Simulation summary

Calculations on VBO₄ in I4̄, no. 82 with r2SCAN+rVV10 yield a cell volume of 159.0 Å³ and a number of atoms in the cell of 12.
With DFT (r2SCAN), we obtain for Ba₃Pa₂PuN₆ in C2/m, no. 12 a unit cell volume of 438.7 Å³ and a number of formula units Z of 2.
With rev-vdW-DF2, we obtain for MoTiSe₃Te in P2₁/m, no. 11 a volume of the unit cell (12 atoms) of 267.0 Å³ and a volume per atom of 22.25 Å³.
Calculations on Ti₄Ta₂Nb₅ in P1̄, no. 2 with DFT (r2SCAN) yield a unit cell volume of 194.8 Å³ and a number of atoms in the cell of 11.
Calculations on KInS2 in I-4m2 with DFT-PBEsol yield a unit cell volume of 203.9 Å³ and a number of atoms in the cell of 8.
Calculations on CdSn₂Se₃ in Immm, no. 71 with SOGGA yield a cell volume (12 atoms) of 296.1 Å³ and a volume per atom of 24.67 Å³.
With DFT (r2SCAN), we obtain for KLiZrF₆ in F4̄3m, no. 216 a cell volume V (36 atoms) of 535.3 Å³.
Calculations on Mn₆Ni₁₆Si₇ in Fm3̄m, no. 225 with DFT (r2SCAN) yield a cell volume of 1347 Å³, a number of atoms in the cell of 116 and a volume per atom of 11.61 Å³.